Calculated properties

- KNi2O6Te (P312, #149): PBE net magnetic moment μ 0.30 μB/atom
- Al2BeS4 (Fd-3m, #227): r²SCAN+rVV10 net magnetic moment μ 0.00 μB/atom
- LiO4RbW (P63, #173): r2SCAN net magnetic moment μ 0.00 μB/atom
- BeP2W (R3m, #160): r2SCAN net magnetic moment μ 0.00 μB/atom